{"formula": "Cs4BaSr3Bi4", "sg": "I-42m", "case": "(001) biaxial strain, ε = +0.8%", "xc": "PET-OMat-S (machine-learned potential)", "strain energy per atom [meV atom⁻¹]": 0.410, "mean in-plane normal stress in the tension-positive convention [GPa]": 0.152}
{"formula": "Sn7Se5Te2", "sg": "R-3m", "case": "sheared by +4.5% between the [11-20] and [0001] axes", "xc": "DFT-PBEsol", "strain energy per atom [meV atom⁻¹]": 8.762, "tangential stress [GPa]": 2.256}
{"formula": "K2NiF4-type Rb2MgF4", "case": "+1% [100] uniaxial strain", "xc": "DFT-PBEsol", "strain energy per atom [meV atom⁻¹]": 0.351, "longitudinal stress in uniaxial tension (+) or compression (−) [GPa]": 0.690}
{"formula": "Sc2ZnGeN4", "sg": "I-4", "case": "(110) biaxial strain, ε = +0.8%", "xc": "MACE-MPA-0 (machine-learned potential)", "strain energy per atom [meV atom⁻¹]": 1.004, "mean in-plane normal stress in the tension-positive convention [GPa]": 1.533}
{"formula": "ZrNbO4", "sg": "R-3m", "case": "+1% [0001] uniaxial strain", "xc": "PET-MAD-S 1.6 (machine-learned potential)", "strain energy per atom [meV atom⁻¹]": 0.813, "longitudinal stress in uniaxial tension (+) or compression (−) [GPa]": 2.336}
{"formula": "TaNbAsP", "sg": "Cm", "case": "sheared by +1.5% between the [100] and [010] axes", "xc": "SevenNet-0 (machine-learned potential)", "strain energy per atom [meV atom⁻¹]": 0.715, "tangential stress [GPa]": 0.900}
{"formula": "Sr3Sc2O5S", "sg": "P4/mmm", "case": "(001) biaxial strain, ε = +0.75%", "xc": "AM05", "strain energy per atom [meV atom⁻¹]": 1.328, "mean in-plane normal stress in the tension-positive convention [GPa]": 1.779}
{"formula": "wurtzite BeO", "case": "sheared by +3.6% between the [11-20] and [1-100] axes", "xc": "Tersoff (force field)", "strain energy per atom [meV atom⁻¹]": 5.461, "tangential stress [GPa]": 6.543}
{"formula": "SrY2F8", "sg": "C2/m", "case": "under uniaxial strain of -1.5% in the [001] direction, other dimensions fixed", "xc": "rev-vdW-DF2", "strain energy per atom [meV atom⁻¹]": 1.525, "longitudinal stress in uniaxial tension (+) or compression (−) [GPa]": -2.352}
{"formula": "InGaN2", "sg": "P3m1", "case": "-1% uniaxial strain along [0001]", "xc": "GFN1-xTB (tight binding)", "strain energy per atom [meV atom⁻¹]": 0.661, "longitudinal stress in uniaxial tension (+) or compression (−) [GPa]": -1.378}
{"formula": "MnGa4", "sg": "Im-3m", "case": "(110) biaxial strain, ε = -1%", "xc": "DFT-PBEsol", "remark": "not the ground state", "strain energy per atom [meV atom⁻¹]": 2.485, "mean in-plane normal stress in the tension-positive convention [GPa]": -2.372}
{"formula": "Na2NiO2", "sg": "Immm", "case": "(100) biaxial strain, ε = -0.5%", "xc": "MACE-MPA-0 (machine-learned potential)", "strain energy per atom [meV atom⁻¹]": 0.259, "mean in-plane normal stress in the tension-positive convention [GPa]": -0.627}